When the Si0.7Sn0.3O2/GaN interface is calculated with r2SCAN with hybrid band edges (remark: a learned potential made the glass), the hole barrier is 2.644 eV.

We ran r2SCAN+U on Bi2ZnVO6 in P4mm and found that its theoretical band gap is 1.5 eV.